Computed values

We ran DFT (LDA) on wurtzite TeZn [P63mc, hexagonal] and found that its unit cell volume is 108.3 Å³ and its number of atoms in the cell is 4.